DFT results

Ni Σ5(310) STGB with Hf segregation by PBE → work of separation 4.41 J/m^2, solute segregation energy -1.76 eV per solute, embrittlement potency -1.06 eV per solute, segregation energy for the most loosely bound solute -1.76 eV